First-principles data

Q: What does r²SCAN give for GaAlO2 (space group R-3m)?
A: The modulus of rigidity (G) is 134 GPa and the Young's modulus E is 320 GPa.

Task: estimate the r²SCAN result for intermetallic RuIr5Ga6 (space group #71).
Answer: modulus of rigidity (G) 95.9 GPa, Young's modulus E 254 GPa, Poisson's ratio (μ) 0.33, crystallographic density D_x 14.9 g/cm³, bulk modulus −V(∂P/∂V) 245 GPa and A_U 0.07

Task: estimate the r²SCAN result for intermetallic ZrNi2Ga5 (space group #139).
Answer: modulus of rigidity (G) 72.4 GPa, Young's modulus E 182 GPa, Poisson's ratio (μ) 0.26, crystallographic density D_x 7.98 g/cm³, bulk modulus −V(∂P/∂V) 126 GPa and A_U 0.06

Q: What does r2SCAN+U give for KBrF4 (space group #140)?
A: The modulus of rigidity (G) is 9 GPa and the Young's modulus E is 23 GPa.

Task: estimate the r2SCAN+rVV10 result for BeZnPN3 (space group #9).
Answer: modulus of rigidity (G) 143 GPa and Young's modulus E 352 GPa

Task: estimate the r2SCAN+rVV10 result for the cesium sodium terbium chloride Cs2NaTbCl6 (space group #225).
Answer: modulus of rigidity (G) 14 GPa and Young's modulus E 36 GPa

Task: estimate the r2SCAN+rVV10 result for the silver iron gallium telluride AgFe2GaTe4 (space group #121).
Answer: modulus of rigidity (G) 15.3 GPa, Young's modulus E 41.7 GPa, Poisson's ratio (μ) 0.36, crystallographic density D_x 5.78 g/cm³, bulk modulus −V(∂P/∂V) 49.4 GPa and A_U 1.1

Task: estimate the r²SCAN result for the bismuth platinum selenide BiPtSe (space group #198).
Answer: modulus of rigidity (G) 36 GPa and Young's modulus E 96 GPa

Task: estimate the r²SCAN result for intermetallic ZrNi4Ag (space group #216).
Answer: modulus of rigidity (G) 91 GPa and Young's modulus E 235 GPa

Task: estimate the r²SCAN result for intermetallic ScZr7 (space group #187).
Answer: modulus of rigidity (G) 46 GPa and Young's modulus E 117 GPa

Q: What does r²SCAN give for the calcium iridium phosphide CaIr2P2 (space group #154)?
A: The modulus of rigidity (G) is 54.6 GPa, the Young's modulus E is 146 GPa, the Poisson's ratio (μ) is 0.34, the crystallographic density D_x is 9.06 g/cm³, the bulk modulus −V(∂P/∂V) is 148 GPa and the A_U is 0.38.

Q: What does r²SCAN give for intermetallic Zr2Zn3In (space group #69)?
A: The modulus of rigidity (G) is 72.1 GPa, the Young's modulus E is 177 GPa, the Poisson's ratio (μ) is 0.23, the crystallographic density D_x is 7.47 g/cm³, the bulk modulus −V(∂P/∂V) is 108 GPa and the A_U is 0.13.